First-principles data

rhombohedral Si3As4O12 in #146 by r²SCAN -> volume 16.5 Å³/atom